We ran G₀W₀@r²SCAN, with spin-orbit coupling where it matters, averaged at 300 K, over all directions on AlGeO3 in P-31m and found that its mean hole mass by G0W0 is 0.63 mₑ.